Calculated properties

Crystal	Symmetry	Case	Functional	Remark	Result
ScTiFe2	P4/mmm	-	DFT-r2SCAN	-	maximum ρλ over the transport axes 13.5 ×10⁻¹⁶ Ω m²; spin polarization P of the electric current 39 %
hcp Dy(10-10) surface	-	outermost layer Dy, subsurface Dy	DFT-r2SCAN	4f moments left out	local moment on the dysprosium atoms nearest the surface 0.22 μB
ordered BeSe0.5S0.5	I-42d, no. 122	n-type conduction	r²SCAN + spin-orbit coupling	-	Seebeck coefficient S at T = 600 K and doping concentration 1e+18 cm⁻³ -559 μV K⁻¹; Seebeck coefficient S at T = 600 K and doping concentration 1e+19 cm⁻³ -362 μV K⁻¹; Seebeck coefficient S at T = 600 K and doping concentration 1e+20 cm⁻³ -176 μV K⁻¹; Seebeck coefficient S at T = 600 K and doping concentration 1e+21 cm⁻³ -50 μV K⁻¹
SnNa4O3	Cc, no. 9	n-type conduction	r²SCAN + spin-orbit coupling	-	Seebeck coefficient S at T = 600 K and doping concentration 1e+18 cm⁻³ -647 μV K⁻¹; Seebeck coefficient S at T = 600 K and doping concentration 1e+19 cm⁻³ -449 μV K⁻¹; Seebeck coefficient S at T = 600 K and doping concentration 1e+20 cm⁻³ -252 μV K⁻¹; Seebeck coefficient S at T = 600 K and doping concentration 1e+21 cm⁻³ -83 μV K⁻¹
In2Al5As4Bi3	R3m, no. 160	+0.8% uniaxial strain parallel to [1-100]	MACE-MPA-0 (machine-learned potential)	-	lowest optical phonon frequency at Γ (imaginary shown as negative) 18.06 cm⁻¹
FeAc2N3	Immm, no. 71	-	r²SCAN shifted to the HSE06 gap	-	real part of the refractive index for E ∥ a at 589 nm 2.90; n (E ∥ b, λ = 589 nm) 4.37; refractive index n_c at 589 nm 3.79
Al4Pt2Co	R-3m, no. 166	-	MACE-MPA-0 (machine-learned potential)	-	lowest optical phonon frequency at Γ (imaginary shown as negative) 71.47 cm⁻¹
Al2CoTeO8	Cmmm, no. 65	-	DFT-HSE06	-	computed energy band gap 2.02 eV